Calculated properties

When TaAu (space group Cmme, No. 67) is calculated with r²SCAN, the lattice parameter a is 3.828 Å, the lattice parameter b is 4.251 Å, the unit-cell parameter c is 8.670 Å, the density is 17.79 g/cm3 and the average distance from each atom to its closest neighbor is 2.837 Å.
We ran r²SCAN on CoRuSb4 (space group P2/m, No. 10) and found that its elastic tensor component C46 is -6.3 GPa.
We ran PET-OMAD-S (machine-learned potential) on Pb3S2Se (space group C2/c, No. 15) and found that its E_f is -0.5 eV/atom.
We ran GGA-PBEsol on Li4Mg4Pt3AuIn4(111) surface (space group P-43m, No. 215) and found that its surface energy σ is 1.0 J m⁻².
We ran r²SCAN on SrRuVO6 (space group P3, No. 143) (600 K) and found that its force from third-order IFCs as % of that from second-order IFCs at classical thermal displacements is 22, its 4ph percentage of the scattering rate of heat-carrying modes is 13 and its coherence contribution to lattice thermal conductivity in percent is 24.
We ran GGA-PBEsol on FeRh4AuGa2 (space group P4/mmm, No. 123) (at the lattice parameters of FeRh4CuGa2) and found that its magnetic moment per atom is 0.6 μB/atom.
We ran r²SCAN on BaRh3Cu2 (space group P6/mmm) and found that its ħω_p is 3.40 eV, its Fermi-surface rms average of vF is 3.62 ×10⁵ m/s, its figure of merit ρ0λ is 16.5 ×10⁻¹⁶ Ω m², its minimum plasma frequency is 2.74 eV, its max. plasma freq. is 3.69 eV and its best-axis ρλ is 14.5 ×10⁻¹⁶ Ω m².
When Ga substituting for Si at the C49-TiSi2(010)/Si(001) interface (1.69 x 10^14 cm^-2) is calculated with r²SCAN (remark: a nearly equal site gives another shift; an idealized interface; this method failed its lab check), the electron Schottky barrier height is 0.57 eV and the p-type SBH is 0.21 eV.